DFT results

r2SCAN+rVV10 gives Ba$_{2}$BeBiN (Cmcm) an enthalpy of formation of -0.9 eV atom⁻¹. r²SCAN predicts that B2 ScMg has an enthalpy of formation of 0.0 eV atom⁻¹. r²SCAN predicts that LaAuSe2 (Pbcm) has an atomic volume of 25 Å³/atom. r2SCAN+rVV10 predicts that Ag2HgSnTe4 (I-42m, tetragonal) has a density of 7.38 g/cc, a formation energy with respect to competing phases of 93 meV atom⁻¹ and a cohesive energy of the solid of 2.64 eV atom⁻¹. derived from G0W0 with the Bethe-Salpeter equation (from r2SCAN) predicts that Cs$_{3}$BP$_{2}$ (R-3m) has a calculated absolute deviation of the optical gap from 3.1 eV of 0.49 eV. at 0 K, the Pockels tensor gives NaZrTcH6 (P4/nmm) a maximum clamped Pockels coefficient r^S of 0.00 pm/V, a clamped n³r/ε in the optimal direction (ε parallel to the applied field) of 0.00 pm/V and a maximum n³r (clamped) of 0.00 pm/V. r2SCAN+rVV10 predicts that NbSBr (F-43m) has a density of 5.05 g/cc, a formation energy with respect to competing phases of 19 meV atom⁻¹ and a cohesive energy of the solid of 5.03 eV atom⁻¹. r²SCAN gives Co$_{3}$CrO$_{5}$(OH)$_{3}$ (Pm) an atomic volume of 7 Å³/atom. PBE gives ErRhAl (Pnma) a density of 8.71 g/cc, a formation energy with respect to competing phases of -82 meV atom⁻¹ and a DOS at E$_{F}$ of 0.58 per eV per atom. r2SCAN+rVV10 predicts that Ba$_{2}$AsCl (R-3m) has a density of 4.41 g/cc, a formation energy with respect to competing phases of 19 meV atom⁻¹ and a cohesive energy of the solid of 4.22 eV atom⁻¹. r²SCAN gives Li2Sn3 (P4/mbm) a density of 5.47 g/cc, a cohesive energy of the solid of 2.78 eV atom⁻¹ and a DOS at E$_{F}$ of 0.322 per eV per atom. r²SCAN predicts that La$_{2}$Fe$_{2}$Ge$_{2}$N (C2/m) has a net magnetic moment μ of 0.0 μB per atom.